Computed values

Task: estimate the r²SCAN result for ScZrAl2 (space group P4/mmm).
Answer: real part of the dielectric constant at a wavelength of 633 nm 2.0 and imaginary dielectric function ε2(633 nm) 18

Q: What does r²SCAN give for Sc5Ti3N8 (space group R-3m)?
A: The reflectance at a wavelength of 450 nm is 23 %, the reflectance at a wavelength of 550 nm is 20 %, the reflectance at a wavelength of 633 nm is 8 % and the reflectance at a wavelength of 650 nm is 8 %.

Task: estimate the r2SCAN+rVV10 result for C8H4F4N2O (space group P-1).
Answer: electric field gradient (EFG) Vzz at oxygen nuclei 11.3 ×10²¹ V/m², quadrupole asymmetry parameter for oxygen 0.94, O NQCC (absolute value) 7.01 MHz and highest zero-field quadrupole resonance frequency of the O nuclei 1.87 MHz

Q: What does r²SCAN give for the complex formed by a substitutional Si impurity at the Ga site and a substitutional Ge impurity at the Ga site in GaN?
A: The lowest energy found at a separation of 4.5 Å relative to the nearest-neighbor pair (charge state +2) is -0.23 eV.

Q: What does GGA-PBEsol give for Al2S3 (space group Imm2)?
A: The volume per atom is 21.3 A^3/atom.

Q: What does r²SCAN give for InSbF6 (space group C2/m)?
A: The frequency of the lowest Γ-point optical mode (negative values denote imaginary frequencies) is -29.63 1/cm, the ε∞ (isotropic average) is 2.593 and the mean long-wavelength refractive index is 1.610.

Task: estimate the r2SCAN+U result for Co3Mn3V2O16 (space group P1).
Answer: relative change in magnetic moment per unit volumetric strain, (dM/M)/(dV/V) 1.55 and inverse volume compressibility 136 GPa

Task: estimate the HSE result for SrLa2TeO7 (space group P21/c).
Answer: calculated band gap Eg 4.82 eV

Task: estimate the r²SCAN result for the complex formed by a H interstitial and a substitutional B impurity at the Ge site in zinc blende Si0.5Ge0.5 (space group F-43m) (ordered alloy structure).
Answer: E(0/2-) - E_VBM 0.76 eV

Q: What does mTASK give for Cs2K2Mg4SbAs3 (space group I4mm)?
A: The calculated lowest direct bandgap is 3.393 eV.

Task: estimate the r²SCAN result for NaCaAlF6 (space group P321).
Answer: effective mass of holes in the c direction 25 m_0

Task: estimate the r²SCAN result for IrIn6 (space group P4/mmm).
Answer: crystallographic density Dx 8.68 g/cm3, energy above the lowest-energy combination of other phases 84 meV/atom, crystal binding energy relative to isolated atoms 3.16 eV/atom and density of states at the Fermi energy 0.42 per eV per atom

Task: estimate the r2SCAN + SOC result for MnNbVO6 (space group Cm).
Answer: m_orb(V) for M ∥ b -0.002 μB

Task: estimate the r²SCAN result for the complex formed by a N monovacancy and a substitutional O impurity at the N site in AlN.
Answer: complex binding energy (O(N)⁺ + V(N)⁺ ⇌ (O(N)–V(N))²⁺, isolated defects minus complex) -0.53 eV, complex binding energy (O(N)⁺ + V(N)⁰ ⇌ (O(N)–V(N))⁺, isolated defects minus complex) 0.22 eV, complex binding energy (O(N)⁺ + V(N)⁻ ⇌ (O(N)–V(N))⁰, isolated defects minus complex) 1.07 eV, complex binding energy (O(N)⁰ + V(N)⁻ ⇌ (O(N)–V(N))⁻, isolated defects minus complex) 1.75 eV and complex binding energy (O(N)⁻ + V(N)⁻ ⇌ (O(N)–V(N))²⁻, isolated defects minus complex) 1.59 eV

Task: estimate the r²SCAN result for KAmO2(CO3) (space group P6_3/mmc).
Answer: spacing between the uppermost valence band and the next one of like spin 0.90 eV

Q: What does r²SCAN give for LaRh6Ge4 (space group P-6m2)?
A: The electric field gradient (EFG) Vzz at lanthanum nuclei is -5.19 ×10²¹ V/m², the quadrupole asymmetry parameter for lanthanum is 0.00, the La NQCC (absolute value) is 25.9 MHz and the highest zero-field quadrupole resonance frequency of the La nuclei is 5.54 MHz.